* orthorhombic MnBPO (Pmc21): DFT-r2SCAN plasma frequency 0.62 eV, RMS Fermi velocity 1.70 ×10⁵ m/s, ρλ 246 ×10⁻¹⁶ Ω m², ω_p,min 0.55 eV, ω_p,max 0.68 eV, product of bulk resistivity and mean free path (ρ_0λ) along the optimal axis 211 ×10⁻¹⁶ Ω m²
* orthorhombic Pd4AuAl (Cmmm): DFT-r2SCAN plasma frequency 5.17 eV, RMS Fermi velocity 6.88 ×10⁵ m/s, ρλ 13.5 ×10⁻¹⁶ Ω m², ω_p,min 4.40 eV, ω_p,max 5.63 eV, product of bulk resistivity and mean free path (ρ_0λ) along the optimal axis 11.1 ×10⁻¹⁶ Ω m²
* MoZn (I4/mmm): DFT-r2SCAN plasma frequency 4.03 eV, RMS Fermi velocity 5.39 ×10⁵ m/s, ρλ 18.2 ×10⁻¹⁶ Ω m², ω_p,min 2.88 eV, ω_p,max 4.50 eV, product of bulk resistivity and mean free path (ρ_0λ) along the optimal axis 15.3 ×10⁻¹⁶ Ω m²
* trigonal ScCo3Al2 (P-3m1): DFT-r2SCAN plasma frequency 2.83 eV, RMS Fermi velocity 3.34 ×10⁵ m/s, ρλ 21.9 ×10⁻¹⁶ Ω m², ω_p,min 2.55 eV, ω_p,max 2.96 eV, product of bulk resistivity and mean free path (ρ_0λ) along the optimal axis 20.4 ×10⁻¹⁶ Ω m²
* Ca2Rh5ZnP2 (P4/mbm): DFT-r2SCAN plasma frequency 2.95 eV, RMS Fermi velocity 4.50 ×10⁵ m/s, ρλ 26.7 ×10⁻¹⁶ Ω m², ω_p,min 1.84 eV, ω_p,max 4.39 eV, product of bulk resistivity and mean free path (ρ_0λ) along the optimal axis 12.3 ×10⁻¹⁶ Ω m²
* tetragonal Ba2Pt3AuZn4 (P-4m2): DFT-r2SCAN plasma frequency 3.96 eV, RMS Fermi velocity 6.33 ×10⁵ m/s, ρλ 21.1 ×10⁻¹⁶ Ω m², ω_p,min 2.75 eV, ω_p,max 4.44 eV, product of bulk resistivity and mean free path (ρ_0λ) along the optimal axis 17.0 ×10⁻¹⁶ Ω m²
* LaNiPdSnAs (P4/nmm): DFT-r2SCAN plasma frequency 3.59 eV, RMS Fermi velocity 4.49 ×10⁵ m/s, ρλ 19.6 ×10⁻¹⁶ Ω m², ω_p,min 1.68 eV, ω_p,max 4.23 eV, product of bulk resistivity and mean free path (ρ_0λ) along the optimal axis 14.3 ×10⁻¹⁶ Ω m²
* monoclinic Cu5Al (C2/m): DFT-r2SCAN plasma frequency 8.59 eV, RMS Fermi velocity 10.9 ×10⁵ m/s, ρλ 7.42 ×10⁻¹⁶ Ω m², ω_p,min 8.30 eV, ω_p,max 8.82 eV, product of bulk resistivity and mean free path (ρ_0λ) along the optimal axis 7.01 ×10⁻¹⁶ Ω m²
* orthorhombic V3Mn (Cmcm): DFT-r2SCAN plasma frequency 5.62 eV, RMS Fermi velocity 4.17 ×10⁵ m/s, ρλ 6.90 ×10⁻¹⁶ Ω m², ω_p,min 5.44 eV, ω_p,max 5.88 eV, product of bulk resistivity and mean free path (ρ_0λ) along the optimal axis 6.05 ×10⁻¹⁶ Ω m²
* tetragonal Zr4NbRh3 (P4/mmm): DFT-r2SCAN plasma frequency 4.19 eV, RMS Fermi velocity 4.00 ×10⁵ m/s, ρλ 12.0 ×10⁻¹⁶ Ω m², ω_p,min 2.49 eV, ω_p,max 4.81 eV, product of bulk resistivity and mean free path (ρ_0λ) along the optimal axis 9.18 ×10⁻¹⁶ Ω m²
* cubic Sc2Ni6C (Fm-3m): DFT-r2SCAN plasma frequency 2.45 eV, RMS Fermi velocity 1.77 ×10⁵ m/s, ρλ 24.8 ×10⁻¹⁶ Ω m²
* Mg2TiPd3 (P4/mmm): DFT-r2SCAN plasma frequency 4.85 eV, RMS Fermi velocity 4.47 ×10⁵ m/s, ρλ 10.3 ×10⁻¹⁶ Ω m², ω_p,min 4.80 eV, ω_p,max 4.96 eV, product of bulk resistivity and mean free path (ρ_0λ) along the optimal axis 9.75 ×10⁻¹⁶ Ω m²
* K2PaUSe4 (P2/m): r²SCAN+rVV10 plasma frequency 1.06 eV, RMS Fermi velocity 1.92 ×10⁵ m/s, ρλ 90.3 ×10⁻¹⁶ Ω m², ω_p,min 0.13 eV, ω_p,max 1.36 eV, product of bulk resistivity and mean free path (ρ_0λ) along the optimal axis 55.1 ×10⁻¹⁶ Ω m²
* Ti3NiPd3As4 (Pm): DFT-r2SCAN plasma frequency 1.08 eV, RMS Fermi velocity 2.12 ×10⁵ m/s, ρλ 93.9 ×10⁻¹⁶ Ω m², ω_p,min 0.89 eV, ω_p,max 1.24 eV, product of bulk resistivity and mean free path (ρ_0λ) along the optimal axis 77.0 ×10⁻¹⁶ Ω m²
* monoclinic Sb2I2F11 (C2): r²SCAN+rVV10 plasma frequency 1.90 eV, RMS Fermi velocity 3.33 ×10⁵ m/s, ρλ 76.5 ×10⁻¹⁶ Ω m², ω_p,min 0.08 eV, ω_p,max 3.28 eV, product of bulk resistivity and mean free path (ρ_0λ) along the optimal axis 25.9 ×10⁻¹⁶ Ω m²
* hexagonal Ti3AsTe3 (P63/m): r²SCAN+rVV10 plasma frequency 1.46 eV, RMS Fermi velocity 2.35 ×10⁵ m/s, ρλ 60.4 ×10⁻¹⁶ Ω m², ω_p,min 1.08 eV, ω_p,max 2.03 eV, product of bulk resistivity and mean free path (ρ_0λ) along the optimal axis 31.9 ×10⁻¹⁶ Ω m²